DFT results

compound, space group, method, result
PdTe, Fm-3m, HSEsol, volume of the conventional unit cell (Z = 4) 165.0 Å³
GaTaO4, Pna21, DFT-PBEsol, volume of the conventional unit cell 256.3 Å³; number of formula units Z 4
Cs4Au2HCl, P2/m, hybrid DFT (HSE06), volume of the conventional unit cell 361.3 Å³; number of formula units Z 1
Zr4SnC2Se, P-6m2, MS1, volume of the conventional unit cell 137.8 Å³; number of formula units Z 1
Hf2S3Se, P3m1, rev-vdW-DF2, volume of the conventional unit cell 275.9 Å³; number of formula units Z 2; volume per atom 22.99 Å³
EuSe2, Fddd, r2SCAN+rVV10, volume of the conventional unit cell 641.3 Å³; number of formula units Z 8
Ca3RhAg2, Cmmm, DFT (r2SCAN), volume of the conventional unit cell 554.9 Å³; number of atoms in the cell 24
LiScS2, P-3m1, rev-vdW-DF2, volume of the conventional unit cell (Z = 1) 71.13 Å³; volume per atom 17.78 Å³
BaSrHfNbO6, F-43m, DFT-PBE, volume of the conventional unit cell 562.8 Å³; number of formula units Z 4; volume per atom 14.07 Å³
ScNb2B6, P6/mmm, PET-OMat-S (machine-learned potential), volume of the conventional unit cell 84.99 Å³; number of atoms in the cell 9
MgTaRu2, Fm-3m, SG4, volume of the conventional unit cell 237.9 Å³; number of formula units Z 4
W2Re, Fmmm, DFT-PBEsol, volume of the conventional unit cell 184.3 Å³; number of formula units Z 4
Cr5Ta, P6/mmm, DFT (r2SCAN), volume of the conventional unit cell 78.38 Å³; number of atoms in the cell 6
Rb2TeI6, Fm-3m, DFT-PBE, volume of the conventional unit cell (Z = 4) 1695 Å³
TiZr3O8, I-42m, PET-MAD-S 1.6+D3(BJ) (machine-learned potential), volume of the conventional unit cell 263.2 Å³; number of formula units Z 2
V2FeC2, Cmc21, DFT (r2SCAN), volume of the conventional unit cell (20 atoms) 189.0 Å³